LiCa2C3H (space group P4/mbm, #127), holes by HSE06 with spin–orbit coupling => thermopower at 600 K for a doping level of 1e+18 cm⁻³ 481 uV/K, thermopower at 600 K for a doping level of 1e+19 cm⁻³ 286 uV/K, thermopower at 600 K for a doping level of 1e+20 cm⁻³ 120 uV/K